Calculated properties

r²SCAN+D3(BJ) predicts that the (10-10) surface of Mg3Y3Rh2Zn in P-62m (6.4 Å film) has an electron work function of 3.2 eV.
r²SCAN gives the (111) surface of L12 Cu3Al in Pm-3m (ending in Cu3Al over Cu3Al) an electron work function of 4.9 eV.
r²SCAN gives the RuRh2Co(11-20) surface in R-3m (6.6 Å film) (remark: doubtful) an electron work function of 4.4 eV.
r²SCAN predicts that the Sc3S2(0001) surface in R-3m (Sc-terminated, with S, Sc and S beneath) has an electron work function of 4.0 eV.
GGA-PBEsol predicts that the TiNb4Mo3(01-18) surface in R-3m has an electron work function of 4.6 eV.
HSE predicts that the Cu4Zn3Al2(10-10) surface in P-3m1 (10.8 Å film) has an electron work function of 4.5 eV.
r²SCAN+rVV10 gives the LaY3As4(201) surface in Cmmm (LaY3As4-terminated, with LaY3As4 beneath) an electron work function of 3.9 eV.
r²SCAN gives the NdCr4Al8(101) surface in I4/mmm (Al-terminated, with Al and Cr2Al2 beneath) an electron work function of 4.4 eV.
r²SCAN gives the covellite CuS(21-30) surface in P63/mmc an electron work function of 5.3 eV.
r²SCAN predicts that the Rh6Zn5Si(011) surface in Immm (Zn-terminated, with Rh, Zn and Rh beneath) has an electron work function of 4.3 eV.
HSE gives the Y2RhSn(010) surface in P21/m (3.9 Å film) an electron work function of 3.6 eV.
r²SCAN+rVV10 predicts that the (10-14) surface of AcCu3 in R-3m has an electron work function of 3.0 eV.
HSE predicts that the Ca3Pt4Ga2(010) surface in C2/m (4.2 Å film) has an electron work function of 3.5 eV.
r²SCAN gives the UBC(100) surface in Cmcm (9.0 Å film) an electron work function of 3.4 eV.
r²SCAN gives the (11-20) surface of SrAu6In4 in P-6 (ending in half a plane of In over SrIn) an electron work function of 3.6 eV.
vdW-DF3-opt2 predicts that a film, in (100) orientation, of CaNi2Ga2 (about 8 Å thick) has an electron work function of 4.1 eV.